Computed values

r2SCAN meta-GGA predicts that Zn2ScNbN4 (No. 6) has a mass per unit volume of 5.80 g/cc, a ΔE vs. competing phases of 55 meV/atom and an atomization energy per atom of 5.03 eV per atom.

DFT-LDA predicts that MgMoN2 (P63/mmc) (+2% biaxial strain in the (0001) plane, other dimensions held) has a calculated minimum direct energy gap of 1.509 eV.